BaBiF<sub>7</sub> in Pa-3, cubic by DFT (r2SCAN) → vibrational entropy (50 K) 29.7 J/(mol K), vibrational entropy (100 K) 81.9 J/(mol K), vibrational entropy (200 K) 175.5 J/(mol K), vibrational entropy (298 K) 247.5 J/(mol K), vibrational entropy (600 K) 391.5 J/(mol K), vibrational entropy (1000 K) 503.1 J/(mol K)
PdSn<sub>2</sub> in Fm-3m, cubic by DFT (PBEsol) → mean linear thermal expansion coefficient at 300 K 13.38 10⁻⁶/K, mean Grüneisen parameter at 300 K 2.020, heat capacity at constant pressure at 300 K 75.51 J/(mol K), entropy at 298.15 K 126.99 J/(mol K)
Pr3NiGa10 in Pmmm by DFT (r2SCAN) → energy above hull 0.0 meV/atom, states at Fermi level 0.25 per eV per atom, unenhanced Sommerfeld coefficient 8.3 mJ/(mol K²), density 7.05 g/cm³
TeO2 in Fdd2 by DFT (r2SCAN) → vibrational entropy (50 K) 8.1 J/(mol K), vibrational entropy (100 K) 22.5 J/(mol K), vibrational entropy (200 K) 48.9 J/(mol K), vibrational entropy (298 K) 70.2 J/(mol K), vibrational entropy (600 K) 115.5 J/(mol K), vibrational entropy (1000 K) 152.1 J/(mol K); vs experimental value: TeO2 (tetragonal, P41212): standard entropy = 70.1 J/(mol K) (298 K)
ScFe4P2 in P42/mnm by DFT (r2SCAN) → vibrational entropy (50 K) 11.9 J/(mol K), vibrational entropy (100 K) 49.0 J/(mol K), vibrational entropy (200 K) 126.7 J/(mol K), vibrational entropy (298 K) 185.5 J/(mol K), vibrational entropy (600 K) 300.3 J/(mol K), vibrational entropy (1000 K) 387.8 J/(mol K)
indium orthotantalate (InTaO4) in C2/m, monoclinic by DFT (r2SCAN) → isochoric heat capacity (50 K) 19.2 J/(mol K), isochoric heat capacity (100 K) 51.6 J/(mol K), isochoric heat capacity (200 K) 93.0 J/(mol K), isochoric heat capacity (298 K) 114.0 J/(mol K), isochoric heat capacity (600 K) 138.0 J/(mol K), isochoric heat capacity (1000 K) 145.2 J/(mol K)
Sc<sub>4</sub>MgC<sub>2</sub>S in P-6m2, hexagonal by DFT (r2SCAN) → energy above hull 23 meV/atom, cohesive energy 5.48 eV/atom, states at Fermi level 0.31 per eV per atom, unenhanced Sommerfeld coefficient 5.84 mJ/(mol K²), density 3.08 g/cm³
MgZnSe2 in R3m by r2SCAN+rVV10 → vibrational entropy (50 K) 18.0 J/(mol K), vibrational entropy (100 K) 49.6 J/(mol K), vibrational entropy (200 K) 101.2 J/(mol K), vibrational entropy (298 K) 137.2 J/(mol K), vibrational entropy (600 K) 204.0 J/(mol K), vibrational entropy (1000 K) 254.4 J/(mol K)
LiTl<sub>3</sub>F<sub>6</sub> in Fm-3m, cubic by DFT (r2SCAN) → isochoric heat capacity (50 K) 100 J/(mol K), isochoric heat capacity (100 K) 159 J/(mol K), isochoric heat capacity (200 K) 211 J/(mol K), isochoric heat capacity (298 K) 229 J/(mol K), isochoric heat capacity (600 K) 244 J/(mol K), isochoric heat capacity (1000 K) 247 J/(mol K)
Sn<sub>3</sub>SbSe<sub>6</sub> in P2<sub>1</sub>/m, monoclinic by r2SCAN+rVV10 → energy above hull 41 meV/atom, cohesive energy 3.31 eV/atom, states at Fermi level 0.26 per eV per atom, unenhanced Sommerfeld coefficient 6.2 mJ/(mol K²), density 5.83 g/cm³, formation energy with spin-orbit coupling -0.366 eV/atom
La<sub>2</sub>MgAg<sub>3</sub>Zn<sub>4</sub> in P-4m2, tetragonal by DFT (r2SCAN) → energy above hull 73 meV/atom, cohesive energy 2.66 eV/atom, states at Fermi level 0.65 per eV per atom, unenhanced Sommerfeld coefficient 15.2 mJ/(mol K²), density 6.91 g/cm³
Cr<sub>4</sub>PuSe<sub>8</sub> in R-3m, rhombohedral by DFT (r2SCAN) → energy above hull 37 meV/atom, cohesive energy 3.86 eV/atom, states at Fermi level 0.66 per eV per atom, unenhanced Sommerfeld coefficient 20.4 mJ/(mol K²), density 5.99 g/cm³, formation energy with spin-orbit coupling -0.987 eV/atom
Si<sub>3</sub>CoPt<sub>4</sub> in C2/m, monoclinic by PBEsol+DMFT → electronic heat capacity coefficient γ 12.200 mJ/(mol K²)
Ca<sub>2</sub>Pd<sub>4</sub>GaSi<sub>3</sub> in P-4m2, tetragonal by DFT (r2SCAN) → energy above hull 30 meV/atom, cohesive energy 4.52 eV/atom, states at Fermi level 0.46 per eV per atom, unenhanced Sommerfeld coefficient 10.8 mJ/(mol K²), density 6.18 g/cm³
(SiO<sub>2</sub>)<sub>0.61</sub>(MgO)<sub>0.39</sub> glass by r2SCAN+rVV10 (remark: a learned potential made the glass) → vibrational entropy at 300 K 1.78 k_B per atom, zero-point energy 94.6 meV/atom
Ti6CO2 in P-31m by PBEsol+DMFT → electronic heat capacity coefficient γ 23.193 mJ/(mol K²)
Ca<sub>3</sub>Ni<sub>2</sub>Al<sub>2</sub> in Pbcm, orthorhombic by DFT (r2SCAN) → energy above hull 96 meV/atom, cohesive energy 3.54 eV/atom, states at Fermi level 0.60 per eV per atom, unenhanced Sommerfeld coefficient 9.80 mJ/(mol K²), density 3.17 g/cm³
Zn<sub>2</sub>GaAl<sub>6</sub> in C2/m, monoclinic by DFT (r2SCAN) → energy above hull 105 meV/atom, cohesive energy 2.93 eV/atom, states at Fermi level 0.36 per eV per atom, unenhanced Sommerfeld coefficient 7.56 mJ/(mol K²), density 4.08 g/cm³
Ti3AuN in Pm-3m, cubic by r2SCAN, harmonic → ratio of the lowest phonon gap's upper edge to its lower (1 if there is no gap) by r2SCAN 1.42, zero-point energy by r2SCAN 49.8 meV per atom, vibrational entropy at 298 K by r2SCAN 135.0 J/(mol K)
Hf<sub>3</sub>Ag<sub>2</sub>In<sub>2</sub> in C2/m, monoclinic by DFT (r2SCAN) → energy above hull 80 meV/atom, cohesive energy 4.33 eV/atom, states at Fermi level 0.50 per eV per atom, unenhanced Sommerfeld coefficient 8.19 mJ/(mol K²), density 11.39 g/cm³, formation energy with spin-orbit coupling -0.100 eV/atom
Li2HgBr4 in I-4 by r2SCAN+rVV10 → isochoric heat capacity (50 K) 81.9 J/(mol K), isochoric heat capacity (100 K) 119.0 J/(mol K), isochoric heat capacity (200 K) 152.6 J/(mol K), isochoric heat capacity (298 K) 163.1 J/(mol K), isochoric heat capacity (600 K) 171.5 J/(mol K), isochoric heat capacity (1000 K) 173.6 J/(mol K)
platinum digermanide (PtGe2) in Pnnm, orthorhombic by r2SCAN, harmonic, at constant volume → harmonic heat capacity at 298 K by r2SCAN 71.1 J/(mol K)
Lu<sub>4</sub>V<sub>4</sub>GeSi<sub>3</sub> in Amm2, orthorhombic, double counting: fixed, bands: pbesol, kelvin: 600 by PBEsol+DMFT at 600 K with a fixed double counting → magnetic ions' share of the states at the poorer edge of the gap by DMFT, taken as 0 if there is no gap or a wide band sets it 0.00 %, electronic heat capacity coefficient by DMFT 43 mJ/(mol K²)
BaPuTi<sub>2</sub>O<sub>6</sub> in P4/mmm, tetragonal by r2SCAN+U → energy above hull 18 meV/atom, states at Fermi level 0.34 per eV per atom, unenhanced Sommerfeld coefficient 7.9 mJ/(mol K²), density 7.68 g/cm³, states at Fermi level with spin-orbit coupling 0.25 per eV per atom